Task: estimate the HSE06 hybrid DFT result for LiYC (P4/nmm).
Answer: total magnetic moment per formula unit 0.00 μB

Q: What does r2SCAN meta-GGA give for NaLa2Cu3P3 (P63/mmc, No. 194)?
A: The total magnetic moment per formula unit is 0.00 μB.

Q: What does r2SCAN+U give for Ba2CuTeO6 (C2/m, No. 12)?
A: The total magnetic moment per formula unit is 0.00 μB.

Q: What does r2SCAN+U give for VWO4 (P21/c)?
A: The total magnetic moment per formula unit is 3.0 μB.

Task: estimate the r2SCAN meta-GGA result for RbAlGeO4 (P31c, No. 159).
Answer: total magnetic moment per formula unit 0.00 μB

Task: estimate the HSE06+D3 result for SrSb2F12 (P-4m2, No. 115).
Answer: total magnetic moment per formula unit 0.00 μB

Task: estimate the vdW-DF-cx result for Heusler Ni2NbAl.
Answer: total magnetic moment per formula unit 0.00 μB

Task: estimate the r2SCAN+rVV10 result for Na2OsF7 (P-1, No. 2) (remark: the magnetic order is undecided).
Answer: total magnetic moment per formula unit 1.0 μB

Q: What does r2SCAN+U give for Bi2MnTiO6 (R3)?
A: The total magnetic moment per formula unit is 0.00 μB.

Task: estimate the r2SCAN meta-GGA result for Pd2HfO6 (C2/m).
Answer: total magnetic moment per formula unit 0.00 μB

Q: What does GGA-PBE give for NbMnPt2Sn2 (I-42d, No. 122)?
A: The total magnetic moment per formula unit is 4.00 μB.

Task: estimate the GGA-PBEsol result for VTaO4 (I-4m2) (remark: other calculations of this phase find no net moment).
Answer: total magnetic moment per formula unit 1.92 μB